Calculated properties

r2SCAN+rVV10 gives AgBiBr2O (#11) a bulk elastic modulus of 44 GPa.